| Formula | Space group | Functional | Remark | InSbTe3–InSbSe3 mixing energy (R3m endmembers as reference) [meV/atom] |
|---|---|---|---|---|
| In2Sb2TeSe5 | Pm, #6 | BEEF-vdW | doubtful: the reference from which the result counts may be unsound | 15.50 |